Formula & Symmetry & System & Theory & Result \\
\hline
SrCu2GeS4 & I-42m & element: Cu & r²SCAN, harmonic & ratio of the lowest phonon gap's upper edge to its lower (1 if there is no gap) by r2SCAN 1.37; zero-point energy by r2SCAN 34.1 meV per atom; vibrational entropy at 298 K by r2SCAN 275.2 J/(mol K); mean frequency of Cu's vibrations by r2SCAN 89 cm⁻¹; mean force constant of Cu by r2SCAN 36 N/m; root-mean-square displacement of Cu along one axis at 0 K by r2SCAN 0.0591 Å \\
CaN8 & #229 & - & r²SCAN, harmonic & ratio of the lowest phonon gap's upper edge to its lower (1 if there is no gap) by r2SCAN 1.1; zero-point energy by r2SCAN 91.3 meV per atom; vibrational entropy at 298 K by r2SCAN 217.8 J/(mol K) \\
Li2ZnMo2N4 & #166 & - & r²SCAN, harmonic & ratio of the lowest phonon gap's upper edge to its lower (1 if there is no gap) by r2SCAN 1.06; zero-point energy by r2SCAN 82.5 meV per atom; vibrational entropy at 298 K by r2SCAN 125.1 J/(mol K) \\
MgBe2N2 & #164 & - & r²SCAN, harmonic & ratio of the lowest phonon gap's upper edge to its lower (1 if there is no gap) by r2SCAN 1; zero-point energy by r2SCAN 104.6 meV per atom; vibrational entropy at 298 K by r2SCAN 42.5 J/(mol K) \\
gallium orthotantalate (GaTaO4) & #65 & element: Ta & r²SCAN, harmonic & ratio of the lowest phonon gap's upper edge to its lower (1 if there is no gap) by r2SCAN 1; zero-point energy by r2SCAN 70.5 meV per atom; vibrational entropy at 298 K by r2SCAN 109.8 J/(mol K); mean frequency of Ta's vibrations by r2SCAN 173 cm⁻¹; mean force constant of Ta by r2SCAN 487 N/m; root-mean-square displacement of Ta along one axis at 0 K by r2SCAN 0.0288 Å \\
ZrSi2-type hafnium disilicide (HfSi2) & - & - & r²SCAN, harmonic & ratio of the lowest phonon gap's upper edge to its lower (1 if there is no gap) by r2SCAN 1.17; zero-point energy by r2SCAN 45.8 meV per atom; vibrational entropy at 298 K by r2SCAN 74.7 J/(mol K) \\
NaLi3Cl4 & I-42m & - & r²SCAN, harmonic & ratio of the lowest phonon gap's upper edge to its lower (1 if there is no gap) by r2SCAN 1.13; zero-point energy by r2SCAN 38.8 meV per atom; vibrational entropy at 298 K by r2SCAN 247.2 J/(mol K) \\
NbO(PO4) & P4/nmm & - & r²SCAN, harmonic & ratio of the lowest phonon gap's upper edge to its lower (1 if there is no gap) by r2SCAN 1.07; zero-point energy by r2SCAN 90.7 meV per atom; vibrational entropy at 298 K by r2SCAN 111.3 J/(mol K) \\
Y7ScO12 & #148 & - & r²SCAN, harmonic & ratio of the lowest phonon gap's upper edge to its lower (1 if there is no gap) by r2SCAN 1.03; zero-point energy by r2SCAN 60.9 meV per atom; vibrational entropy at 298 K by r2SCAN 388 J/(mol K) \\
Cu2CdB2O6 & P21/c & - & harmonic phonons (r²SCAN, with PBEsol's Born charges) & ratio of the lowest phonon gap's upper edge to its lower (1 if there is no gap) by r2SCAN 1.03; top of the phonon spectrum by r2SCAN 1527 cm⁻¹; lowest optical phonon at Γ (negative if imaginary) by r2SCAN 37 cm⁻¹; harmonic heat capacity at 298 K by r2SCAN 184 J/(mol K) \\
BiSbS2Cl2 & #26 & - & r²SCAN+rVV10, harmonic & ratio of the lowest phonon gap's upper edge to its lower (1 if there is no gap) by r2SCAN 1.05; zero-point energy by r2SCAN 29.5 meV per atom; vibrational entropy at 298 K by r2SCAN 225.0 J/(mol K); harmonic heat capacity at 298 K by r2SCAN 141.0 J/(mol K) \\
cubic calcium zirconium hexafluoride (CaZrF6) & #225 & - & r²SCAN, harmonic & ratio of the lowest phonon gap's upper edge to its lower (1 if there is no gap) by r2SCAN 1.19; zero-point energy by r2SCAN 46.6 meV per atom; vibrational entropy at 298 K by r2SCAN 235.2 J/(mol K) \\
Zr3Ni3Sb4 & #220 & element: Sb & r²SCAN, harmonic & ratio of the lowest phonon gap's upper edge to its lower (1 if there is no gap) by r2SCAN 1.13; zero-point energy by r2SCAN 29.4 meV per atom; vibrational entropy at 298 K by r2SCAN 342 J/(mol K); mean frequency of Sb's vibrations by r2SCAN 142 cm⁻¹; mean force constant of Sb by r2SCAN 164 N/m; root-mean-square displacement of Sb along one axis at 0 K by r2SCAN 0.0336 Å \\
ReAlGe & #107 & element: Ge & r²SCAN, harmonic & ratio of the lowest phonon gap's upper edge to its lower (1 if there is no gap) by r2SCAN 1.05; zero-point energy by r2SCAN 42.2 meV per atom; vibrational entropy at 298 K by r2SCAN 78.3 J/(mol K); mean frequency of Ge's vibrations by r2SCAN 204 cm⁻¹; mean force constant of Ge by r2SCAN 194 N/m; root-mean-square displacement of Ge along one axis at 0 K by r2SCAN 0.0352 Å \\
Th3Ti2N6 & #139 & - & r²SCAN, harmonic & ratio of the lowest phonon gap's upper edge to its lower (1 if there is no gap) by r2SCAN 1.04; zero-point energy by r2SCAN 57.5 meV per atom; vibrational entropy at 298 K by r2SCAN 265 J/(mol K) \\
CeTaC2 & #12 & - & r²SCAN, harmonic & ratio of the lowest phonon gap's upper edge to its lower (1 if there is no gap) by r2SCAN 1.47; zero-point energy by r2SCAN 58.7 meV per atom; vibrational entropy at 298 K by r2SCAN 88.8 J/(mol K) \\